1. AcAl2 in P63/mmc, #194: DFT (r2SCAN) flat-surface solar absorptance 34 %, Q_LSP (−ε′/ε″) at 250 nm 1.58, reflectivity at 250 nm 71 %, reflectivity difference ΔR between polarisations at λ = 250 nm 1 points
2. Sr2CaPd2 in R-3, #148: DFT (r2SCAN) flat-surface solar absorptance 45 %, Q_LSP (−ε′/ε″) at 633 nm 0.43, reflectivity at 633 nm 54 %, T_vis (daylight, 10 nm thick film) 43 %, reflectivity difference ΔR between polarisations at λ = 633 nm 5 points, middle principal plasma frequency normalised by the highest 0.72